| compound | space group | case | theory | result |
|---|---|---|---|---|
| HfTiN | I41md | - | r2SCAN, quasi-harmonic to first order | direction-averaged linear expansion coefficient α$_L$(300 K) computed with the r2SCAN functional 5.2 ppm/K; r2SCAN average linear TEC in the range 300–1000 K 6.08 ppm/K; mode-averaged Grüneisen parameter at room temperature calculated with the r²SCAN functional 1.16; thermal pressure coefficient αK_T at room temperature calculated with r²SCAN 2.80 MPa/K |
| BaFH$_2$LaO | P4/nmm | point defect K$_{\mathrm{Ba}}$ | derived from HSE06, and from the study of a defect (r2SCAN+rVV10, against HSE06's band edges) | depth of the dopant acceptor level from the nearest band edge 1.66 eV |